* Cs$_2$Ni$_3$S$_4$ in P6$_3$/mmc: r2SCAN+rVV10 with HSE06 band edges n-type Fermi-level limit below the conduction band edge -0.36 eV
* Sr2ZnSi2O7 in P-421m: r2SCAN with HSE06 band edges (remark: only lower bounds) n-type Fermi-level limit below the conduction band edge 0.73 eV